DFT results

Crystal	Symmetry	Method	Position of the strongest infrared absorption band [cm^-1]	Band strength A of the most intense IR absorption [km/mol]	Infrared intensity sum [km/mol]	Maximum polar LO phonon wavenumber [cm^-1]
trigonal TmAgP2Se6	No. 163	r2SCAN+rVV10 and r2SCAN	435	1199	1768	454